Computed values

Within r2SCAN meta-GGA, SrCaPdO3 [#44] is found to have a 4d-projected electron count per Pd site in the occupied bands of 8.6, a DOS-weighted average of E − E_VBM over occupied Pd 4d states of -2.68 eV, a 2p-projected electron count per O site in the occupied bands of 5.2 and a DOS-weighted average of E − E_VBM over occupied O 2p states of -2.88 eV.